Simulation summary

* Zn4KP3 (space group R-3m): r²SCAN, harmonic ω_upper/ω_lower of the lowest phonon gap (r2SCAN, 1 if none) 1, zero-point energy E_ZP from r2SCAN phonons 32.5 meV/atom, r²SCAN-calculated S_vib at 298 K 281.6 J/(mol K)
* pyroxene-type GaBiO3: r²SCAN, harmonic ω_upper/ω_lower of the lowest phonon gap (r2SCAN, 1 if none) 1.08, zero-point energy E_ZP from r2SCAN phonons 59.0 meV/atom, r²SCAN-calculated S_vib at 298 K 120.0 J/(mol K)